Calculated properties

r2SCAN predicts that TiIrPtGa (space group I-4m2, no. 119) has a resistivity–mean free path product along the worst axis of 98.1 ×10⁻¹⁶ Ω m². r2SCAN predicts that Co3Si (space group I4/mcm, no. 140) has a resistivity–mean free path product along the worst axis of 18.2 ×10⁻¹⁶ Ω m² and a spin polarization of the current of -6 %. r2SCAN gives Sc2Pt2Ga (space group Immm) a resistivity–mean free path product along the worst axis of 39.7 ×10⁻¹⁶ Ω m². r2SCAN gives Eu3Au2 (space group R-3, no. 148) a resistivity–mean free path product along the worst axis of 40.6 ×10⁻¹⁶ Ω m² and a spin polarization of the current of -23 %.